| Crystal | Space group | Method | Remark | Net magnetic moment [μB/formula unit] |
|---|---|---|---|---|
| GaPuO4(OH)2 | P-1 | DFT-r2SCAN | - | 0.00 |
| LiSnVF6 | P312 | PBE+U | another spin order may be lower | 2.00 |
| VOS | Pmn21 | RPBE | another spin order may be lower | 0.83 |
| Li3Mn5Pt4Sn4 | P-43m | DFT-r2SCAN | - | 13.08 |
| Sc4Mg3Ag3 | R-3m | DFT-r2SCAN | - | 0.00 |
| HfZnSi2 | P2/m | DFT-r2SCAN | - | 0.00 |
| VIrPt2 | Cmcm | DFT-r2SCAN | - | 0.51 |
| La4Cu3RhO12 | P-1 | DFT-r2SCAN | - | 2.0 |
| indium(II) oxide | Fm-3m | DFT-r2SCAN | - | 0.00 |
| Mn2GaAlPb2 | P4mm | DFT-PBEsol | another spin order may be lower | 4.62 |
| Mn3Zn11 | Cmmm | DFT-r2SCAN | - | 0.00 |
| Sc3Se | Pnma | DFT-r2SCAN | - | 0.00 |
| TcSi3 | Cmce | DFT-r2SCAN | - | 0.00 |
| CaFe2AsN | Cmcm | DFT-r2SCAN | - | 0.00 |
| PdF4 | Pna21 | DFT-r2SCAN | - | 0.00 |
| Ba2IrPtBr | P-6m2 | r2SCAN+rVV10 | - | 0.00 |
| C40 VSi2 | P6422 | AM05 | - | 0.00 |
| RbLa2SbO2 | P-3m1 | DFT-HSE06 | - | 0.00 |
| Cu2MnSiTe4 | I-42m | DFT-r2SCAN | - | 0.00 |
| ferrous selenate | Cmcm | DFT-HSE06 | not the ground state | 2.00 |
| Na2Mg3Br8 | R-3m | DFT-r2SCAN | - | 0.00 |
| BaSr3Be4F16 | Pm | DFT-r2SCAN | - | 0.00 |
| SrAgSF | P4/nmm | DFT-r2SCAN | - | 0.00 |
| MnRu2O4 | I41/amd | PBE+U | another spin order may be lower | 3.75 |
| DyAl3 | Pm-3m | mBEEF | other calculations of this phase find no net moment | 4.5 |
| Fe7SnN2 | P4/mmm | DFT-PBE | - | 0.00 |
| YFe6Si6 | P6/mmm | DFT-r2SCAN | - | 0.00 |
| VHg | Pm-3m | SCAN+rVV10 | not the ground state | 2.59 |
| VNi2Pt8 | C2/m | DFT-r2SCAN | - | 1.85 |
| Y3VCo8 | R3m | DFT-r2SCAN | - | 12.24 |
| cuprous hexafluoroantimonate | P-31c | DFT-r2SCAN | - | 0.00 |
| Sc2CoIn | P4/mmm | DFT-r2SCAN | the magnetic order is undecided | 1.01 |